DFT results

Crystal, Space group, Case, Functional, Result
trigonal AlLiCs2F6, P-3m1, fixed Cs2LiRhF6 cell, HSE06, calculated smallest direct gap 9.124 eV
V2W8Mo2O35, C2, -, r²SCAN+rVV10, formation energy -2.28 eV/atom